First-principles data

| compound | symmetry | method | shear modulus [GPa] | Young's modulus [GPa] |
|---|---|---|---|---|
| Be3WN4 | P-43m | DFT-r2SCAN | 119 | 297 |